DFT results

## KAgLa2Br8 in P2/m, No. 10
r2SCAN+rVV10 results
main component V_zz of the EFG tensor at K: -1.08 ×10²¹ V/m²
potassium electric field gradient (EFG) asymmetry parameter: 0.57
unsigned quadrupole coupling constant (QCC) of K: 1.58 MHz
highest K NQR frequency: 0.832 MHz
main component V_zz of the EFG tensor at Ag: 6.28 ×10²¹ V/m²
silver electric field gradient (EFG) asymmetry parameter: 0.10

## MgMnGa2 in P4/mmm, No. 123
r2SCAN results
main component V_zz of the EFG tensor at Mg: 0.56 ×10²¹ V/m²
magnesium electric field gradient (EFG) asymmetry parameter: 0.00
unsigned quadrupole coupling constant (QCC) of Mg: 2.68 MHz
highest Mg NQR frequency: 0.804 MHz
main component V_zz of the EFG tensor at Mn: 0.91 ×10²¹ V/m²
manganese electric field gradient (EFG) asymmetry parameter: 0.00

## KLiFe2P2 in P4mm
r2SCAN results
main component V_zz of the EFG tensor at K: -2.10 ×10²¹ V/m²
potassium electric field gradient (EFG) asymmetry parameter: 0.04
unsigned quadrupole coupling constant (QCC) of K: 3.06 MHz
highest K NQR frequency: 1.53 MHz
main component V_zz of the EFG tensor at Li: 0.15 ×10²¹ V/m²
lithium electric field gradient (EFG) asymmetry parameter: 0.04

## Ba2NF in R-3m, No. 166
r2SCAN results
main component V_zz of the EFG tensor at Ba: 3.68 ×10²¹ V/m²
barium electric field gradient (EFG) asymmetry parameter: 0.00
unsigned quadrupole coupling constant (QCC) of Ba: 21.0 MHz
highest Ba NQR frequency: 10.5 MHz
main component V_zz of the EFG tensor at N: 0.53 ×10²¹ V/m²
nitrogen electric field gradient (EFG) asymmetry parameter: 0.00

## Pd2CuGe4 in R-3m
r2SCAN results
main component V_zz of the EFG tensor at Pd: -2.60 ×10²¹ V/m²
palladium electric field gradient (EFG) asymmetry parameter: 0.00
unsigned quadrupole coupling constant (QCC) of Pd: 41.4 MHz
highest Pd NQR frequency: 12.4 MHz
main component V_zz of the EFG tensor at Cu: -4.05 ×10²¹ V/m²
copper electric field gradient (EFG) asymmetry parameter: 0.00

## Y6GeSe5 in C2/m, No. 12
r2SCAN results
main component V_zz of the EFG tensor at Ge: 0.13 ×10²¹ V/m²
germanium electric field gradient (EFG) asymmetry parameter: 0.01
unsigned quadrupole coupling constant (QCC) of Ge: 0.632 MHz
highest Ge NQR frequency: 0.105 MHz

## CeMgCu2 in P63/mmc, No. 194
r2SCAN results
main component V_zz of the EFG tensor at Mg: 2.32 ×10²¹ V/m²
unsigned quadrupole coupling constant (QCC) of Mg: 11.2 MHz
highest Mg NQR frequency: 3.35 MHz
main component V_zz of the EFG tensor at Cu: 1.73 ×10²¹ V/m²

## BC9N2Br2Cl5F2 in P-1, No. 2
r2SCAN+rVV10 results
main component V_zz of the EFG tensor at B: -0.24 ×10²¹ V/m²
boron electric field gradient (EFG) asymmetry parameter: 0.97
unsigned quadrupole coupling constant (QCC) of B: 0.232 MHz
highest B NQR frequency: 0.133 MHz